* Ba2AsTaO6 in Fm-3m: PW91 volume of the unit cell (Z = 4) 588.5 Å³
* Hf2MgN in Cmcm: PET-OMat-S (machine-learned potential) cell volume (16 atoms) 269.7 Å³
* AgCd2GaSe4 in I-42m: vdW-DF3-opt1 volume of the conventional unit cell (Z = 2) 423.0 Å³
* Au3In in Pmmn: SevenNet-l3i5 (machine-learned potential) unit cell volume (Z = 2) 152.9 Å³, volume per atom 19.12 Å³
* Li2RhGa in F-43m: HISS volume of the unit cell 208.7 Å³, number of atoms in the cell 16, volume per atom 13.04 Å³
* barium antimonate (BaSb2O6) in P-31m: LDA volume of the conventional unit cell 140.9 Å³, number of atoms in the cell 9, volume per atom 15.65 Å³
* IrCuC4 in Cmmm: HSE06 volume of the conventional unit cell 128.7 Å³, number of atoms in the cell 12
* Pd5In in R32: r2SCAN+SOC unit cell volume (hexagonal axes, Z = 3) 281.1 Å³
* MgMoO3 in C2/m: r2SCAN volume of the conventional unit cell (Z = 4) 212.2 Å³
* TlAuSe in Cmcm: vdW-DF-cx unit-cell volume (Z = 4) 331.3 Å³
* Sc2InAlN4 in Pm: r2SCAN+rVV10 unit cell volume 107.6 Å³, number of formula units Z 1
* NaZnSH in R-3m: r2SCAN conventional cell volume (hexagonal axes) 396.2 Å³, number of atoms in the cell 24, volume per atom 16.51 Å³
* BaSrHf2O6 in Fm-3m: PBE volume of the conventional unit cell 584.6 Å³, number of atoms in the cell 40
* Ti5Nb5Sb6 in Amm2: r2SCAN unit cell volume 611.5 Å³, number of atoms in the cell 32
* In2Sb2B3N7 in Imm2: PBEsol cell volume 312.4 Å³, number of formula units Z 2, volume per atom 11.16 Å³
* WMoIrRu in Pmmm: PET-OMat-S (machine-learned potential) cell volume 59.98 Å³, number of formula units Z 1